Simulation summary

Task: estimate the PBE result for L12 Pt₃Sn.
Answer: theoretical band gap 0.0 eV

Task: estimate the r²SCAN result for Fe2As (space group Pnma).
Answer: largest atomic moment 2.93 μB, magnetisation 0.00 T, size of the spin polarisation at Fermi level 0.0 % and lead of parallel spins over the best other order -26.1 meV per magnetic atom
When Fe2As (Cu2Sb type, P4/nmm) is measured, the ordered moment is 2.05 μB (for Fe, site M(II)).